DFT results

Compound	Space group	System	Theory	Remark	Result	experimental value
Ti2TaSiGe5	C2, No. 5	-	PBEsol+DMFT	-	electronic specific heat coefficient 7.218 mJ/(mol K²)	-
Ru (ruthenium)	-	-	PBEsol+DMFT	-	electronic specific heat coefficient 2.163 mJ/(mol K²)	Sommerfeld coefficient 2.97 mJ/(mol K²)
TaNb2Ge2	P4/mbm, No. 127	-	DFT (r2SCAN)	-	formation energy relative to the convex hull 34 meV atom⁻¹; cohesive energy per atom 6.17 eV/atom; density of states at the Fermi level 0.57 per eV per atom; bare Sommerfeld coefficient 6.75 mJ/(mol K²); density 10.23 g/cm³; heat of formation with spin-orbit effects included -0.462 eV/atom	-
NbCu2Zn	P4/mmm	-	DFT (r2SCAN)	-	formation energy relative to the convex hull 69 meV atom⁻¹; cohesive energy per atom 3.95 eV/atom; density of states at the Fermi level 0.60 per eV per atom; bare Sommerfeld coefficient 5.68 mJ/(mol K²); density 8.70 g/cm³	-
Ca2Pd5InGe2	P4/mbm, No. 127	-	DFT (r2SCAN)	-	formation energy relative to the convex hull 71 meV atom⁻¹; cohesive energy per atom 4.16 eV/atom; density of states at the Fermi level 0.38 per eV per atom; bare Sommerfeld coefficient 8.9 mJ/(mol K²); density 7.89 g/cm³	-
ferroelastic lead phosphate (Pb3(PO4)2)	-	-	r2SCAN+rVV10	-	phonon contribution to the entropy (T = 50 K) 56 J/(mol K); phonon contribution to the entropy (T = 100 K) 131 J/(mol K); phonon contribution to the entropy (T = 200 K) 246 J/(mol K); phonon contribution to the entropy (T = 298 K) 332 J/(mol K); phonon contribution to the entropy (T = 600 K) 517 J/(mol K); phonon contribution to the entropy (T = 1000 K) 671 J/(mol K)	standard entropy 84.45 cal/(mol K) (single crystal, 298 K)
Nb3W4Mo4	-	(100) film, approximately 14 Å thick, indexed in the ordered unit cell, with Al on the outermost W sites	PBEsol+DMFT	-	electronic specific heat coefficient 19.81 mJ/(mol K²)	-
La2Cu	I4/mmm, No. 139	-	DFT (r2SCAN)	-	formation energy relative to the convex hull 35 meV atom⁻¹; cohesive energy per atom 4.00 eV/atom; density of states at the Fermi level 0.98 per eV per atom; bare Sommerfeld coefficient 6.93 mJ/(mol K²); density 6.52 g/cm³	-
CaRh2Ga3	P6/mmm, No. 191	-	DFT (r2SCAN)	-	formation energy relative to the convex hull 6 meV atom⁻¹; cohesive energy per atom 4.30 eV/atom; density of states at the Fermi level 0.58 per eV per atom; bare Sommerfeld coefficient 8.22 mJ/(mol K²); density 7.33 g/cm³	-
LaAuZn2In	I-4m2, No. 119	-	DFT (r2SCAN)	-	formation energy relative to the convex hull 50 meV atom⁻¹; cohesive energy per atom 3.07 eV/atom; density of states at the Fermi level 0.68 per eV per atom; bare Sommerfeld coefficient 8.05 mJ/(mol K²); density 9.02 g/cm³; heat of formation with spin-orbit effects included -0.541 eV/atom	-
TaW2Mo	Fm-3m	-	PBEsol+DMFT	-	electronic specific heat coefficient 3.792 mJ/(mol K²)	-
Hf2TiVTa4Ge4	Amm2, No. 38	-	PBEsol+DMFT	-	electronic specific heat coefficient 15.41 mJ/(mol K²)	-
MoPt	Pmma	-	PBEsol+DMFT	-	electronic specific heat coefficient 4.198 mJ/(mol K²)	-
AuGeP2	I-42d	-	DFT (r2SCAN)	-	formation energy relative to the convex hull 133 meV atom⁻¹; cohesive energy per atom 3.52 eV/atom; density of states at the Fermi level 0.49 per eV per atom; bare Sommerfeld coefficient 4.64 mJ/(mol K²); density 6.64 g/cm³; heat of formation with spin-orbit effects included -0.019 eV/atom	-
ZrRh4Zn2Al	P4/mmm, No. 123	-	DFT (r2SCAN)	-	formation energy relative to the convex hull 0.0 meV atom⁻¹; cohesive energy per atom 5.11 eV/atom; density of states at the Fermi level 0.24 per eV per atom; bare Sommerfeld coefficient 4.56 mJ/(mol K²); density 9.62 g/cm³	-
amorphous ZnO-SiO2-In2O3-Ga2O3 (26.7 mol% SiO2, 6.7 mol% In2O3 and 4.4 mol% Ga2O3, balance ZnO)	-	-	r2SCAN+rVV10	a learned potential made the glass	phonon entropy at 300 K 2.45 k_B per atom; zero-point energy (ZPE) 73.1 meV atom⁻¹	-
Mg4Pd2In	P63/mmc	-	DFT (r2SCAN)	-	formation energy relative to the convex hull 93 meV atom⁻¹; cohesive energy per atom 2.89 eV/atom; density of states at the Fermi level 0.32 per eV per atom; bare Sommerfeld coefficient 5.25 mJ/(mol K²); density 5.34 g/cm³	-
Co4Rh	I4/m	at 8 GPa	PBEsol+DMFT	-	electronic specific heat coefficient 46.650 mJ/(mol K²)	-
FeCo6	R-3m, No. 166	-	DFT (r2SCAN)	-	formation energy relative to the convex hull 10 meV atom⁻¹; cohesive energy per atom 4.77 eV/atom; density of states at the Fermi level 0.90 per eV per atom; bare Sommerfeld coefficient 14.91 mJ/(mol K²); density 8.76 g/cm³	-
ScCuSi	P-62m, No. 189	-	DFT (r2SCAN)	-	phonon contribution to the entropy (T = 50 K) 4.2 J/(mol K); phonon contribution to the entropy (T = 100 K) 20.1 J/(mol K); phonon contribution to the entropy (T = 200 K) 54.0 J/(mol K); phonon contribution to the entropy (T = 298 K) 79.5 J/(mol K); phonon contribution to the entropy (T = 600 K) 129.0 J/(mol K); phonon contribution to the entropy (T = 1000 K) 166.5 J/(mol K)	-
V4Cr3Ru	Pmmm, No. 47	-	PBEsol+DMFT	-	electronic specific heat coefficient 12.040 mJ/(mol K²)	-
NiCuSn2	P21/m, No. 11	-	PBEsol+DMFT	-	electronic specific heat coefficient 3.912 mJ/(mol K²)	-
ScMg4Pt15	P4/mmm, No. 123	-	DFT (r2SCAN)	-	formation energy relative to the convex hull 2 meV atom⁻¹; cohesive energy per atom 5.53 eV/atom; density of states at the Fermi level 0.87 per eV per atom; bare Sommerfeld coefficient 41.0 mJ/(mol K²); density 16.69 g/cm³; heat of formation with spin-orbit effects included -0.694 eV/atom	-
TiRhCuAl	F-43m, No. 216	-	PBEsol+DMFT	-	electronic specific heat coefficient 8.136 mJ/(mol K²)	-